1. Pt2RhNi9 [P4/mmm]: DFT (r2SCAN) energy above the hull (EAH) 4 meV atom⁻¹, cohesive energy Ec 4.95 eV atom⁻¹, electronic DOS g(EF) 1.19 per eV per atom, unenhanced Sommerfeld coefficient γ 33.7 mJ/(mol K²), calculated density 12 g/cm3, formation energy with SOC -0.055 eV atom⁻¹
2. V4AlC3 MAX phase [P63/mmc]: DFT (r2SCAN) energy above the hull (EAH) 13 meV atom⁻¹, cohesive energy Ec 6.25 eV atom⁻¹, electronic DOS g(EF) 0.39 per eV per atom, unenhanced Sommerfeld coefficient γ 7.36 mJ/(mol K²), calculated density 5.33 g/cm3 [expt.: density = 5.16 g/cm³ (theoretical density from lattice parameters)]
3. InPd6Zr [P4/mmm]: DFT (r2SCAN) energy above the hull (EAH) 0.0 meV atom⁻¹, cohesive energy Ec 4.79 eV atom⁻¹, electronic DOS g(EF) 0.20 per eV per atom, unenhanced Sommerfeld coefficient γ 3.68 mJ/(mol K²), calculated density 10.96 g/cm3
4. RhRu3Hf4 [I4/mmm]: DFT (r2SCAN) energy above the hull (EAH) 27 meV atom⁻¹, cohesive energy Ec 7.08 eV atom⁻¹, electronic DOS g(EF) 0.49 per eV per atom, unenhanced Sommerfeld coefficient γ 9.20 mJ/(mol K²), calculated density 13.73 g/cm3, formation energy with SOC -0.868 eV atom⁻¹
5. Ba4InSi [P-1]: DFT (r2SCAN) energy above the hull (EAH) 34 meV atom⁻¹, cohesive energy Ec 2.95 eV atom⁻¹, electronic DOS g(EF) 0.35 per eV per atom, unenhanced Sommerfeld coefficient γ 4.92 mJ/(mol K²), calculated density 4.44 g/cm3
6. Nb3Ru4In [R-3m]: DFT (r2SCAN) energy above the hull (EAH) 40 meV atom⁻¹, cohesive energy Ec 6.16 eV atom⁻¹, electronic DOS g(EF) 0.85 per eV per atom, unenhanced Sommerfeld coefficient γ 16.08 mJ/(mol K²), calculated density 10.41 g/cm3
7. YbIn2O(BO3)2 [C2]: DFT (r2SCAN) energy above the hull (EAH) 190 meV atom⁻¹, cohesive energy Ec 5.59 eV atom⁻¹, electronic DOS g(EF) 0.50 per eV per atom, unenhanced Sommerfeld coefficient γ 14.3 mJ/(mol K²), calculated density 5.11 g/cm3, formation energy with SOC -2.336 eV atom⁻¹
8. Pd9Zr2La [P4/mmm]: DFT (r2SCAN) energy above the hull (EAH) 7 meV atom⁻¹, cohesive energy Ec 5.18 eV atom⁻¹, electronic DOS g(EF) 0.12 per eV per atom, unenhanced Sommerfeld coefficient γ 3.2 mJ/(mol K²), calculated density 10.54 g/cm3
9. Nb5Ru6Pd [Immm]: DFT (r2SCAN) energy above the hull (EAH) 46 meV atom⁻¹, cohesive energy Ec 6.44 eV atom⁻¹, electronic DOS g(EF) 0.72 per eV per atom, unenhanced Sommerfeld coefficient γ 20.3 mJ/(mol K²), calculated density 10.47 g/cm3
10. Tl2Cs3Te4 [C2/c]: r2SCAN+rVV10 energy above the hull (EAH) 62 meV atom⁻¹, cohesive energy Ec 2.68 eV atom⁻¹, electronic DOS g(EF) 0.32 per eV per atom, unenhanced Sommerfeld coefficient γ 6.84 mJ/(mol K²), calculated density 5.13 g/cm3, formation energy with SOC -0.787 eV atom⁻¹
11. Ba2AsTe5 [Cm]: r2SCAN+rVV10 energy above the hull (EAH) 102 meV atom⁻¹, cohesive energy Ec 3.48 eV atom⁻¹, electronic DOS g(EF) 0.28 per eV per atom, unenhanced Sommerfeld coefficient γ 5.20 mJ/(mol K²), calculated density 5.61 g/cm3, formation energy with SOC -0.976 eV atom⁻¹
12. Sn2Au4Y [R-3m]: DFT (r2SCAN) energy above the hull (EAH) 91 meV atom⁻¹, cohesive energy Ec 3.87 eV atom⁻¹, electronic DOS g(EF) 0.43 per eV per atom, unenhanced Sommerfeld coefficient γ 7.07 mJ/(mol K²), calculated density 11.99 g/cm3, formation energy with SOC -0.395 eV atom⁻¹